First-principles data

orthorhombic NpPtKS3 in No. 63 / r2SCAN / unit cell volume (Z = 4): 571.7 Å³
orthorhombic PdNiZnO4 in No. 74 / r²SCAN+U / cell volume: 301.8 Å³ / number of formula units Z: 4
CdZn2SeTe2 in Cm / Stillinger-Weber (force field) / cell volume (12 atoms): 336.6 Å³
trigonal Sn4TiS8Se2 in No. 156 / PBE+D3(BJ) / unit cell volume: 334.6 Å³ / number of formula units Z: 1
tetragonal VFeCsSe4 in No. 82 / r2SCAN / unit cell volume (Z = 2): 426.4 Å³ / volume per atom: 30.46 Å³
monoclinic Ge2Sb2S2Te3 in No. 8 / PBE / unit cell volume: 546.7 Å³ / number of formula units Z: 2
orthorhombic PtHfGe2 in No. 31 / SevenNet-l3i5 (machine-learned potential) / cell volume (Z = 2): 145.6 Å³
monoclinic TiCsTe2 in No. 15 / HSE06 / unit-cell volume (Z = 4): 692.9 Å³
CoNiCu8 in P2/m / r2SCAN / cell volume (10 atoms): 112.9 Å³
trigonal PbBe3S3Se in No. 156 / SevenNet-0+D3(BJ) (machine-learned potential) / cell volume V (8 atoms): 142.5 Å³ / volume per atom: 17.82 Å³
CdI2-type CoBr2 / vdW-DF2 / cell volume: 80.31 Å³ / number of atoms in the cell: 3
Pb2Mg3S4Se in Imm2 / PBEsol / volume of the conventional unit cell: 549.7 Å³ / number of atoms in the cell: 20